La2S2HF (space group P-6m2) by r²SCAN -> unit cell volume (6 atoms) 113.7 Å³
SrOs2O6 (space group P-31m) by r2SCAN+D3(BJ)-ATM -> unit cell volume 123.9 Å³, number of formula units Z 1
ZrTi2Bi (space group P42/mmc) by r2SCAN+rVV10 -> unit cell volume (Z = 2) 161.1 Å³
Eu2H2ICl (space group P4/nmm) by r²SCAN -> unit cell volume 266.0 Å³, number of atoms in the cell 12
TmSc2O4I (space group P4/mmm) by SevenNet-l3i5 (machine-learned potential) -> unit cell volume 130.8 Å³, number of formula units Z 1
Y4AlS3 (space group I4/mmm) by r2SCAN+SOC -> unit cell volume 363.7 Å³, number of formula units Z 2
InBN2 (space group P-4m2) by r²SCAN -> unit cell volume 40.11 Å³, number of atoms in the cell 4
Cs2WOBrCl4 (space group I4mm) by r²SCAN -> unit cell volume 558.5 Å³, number of atoms in the cell 18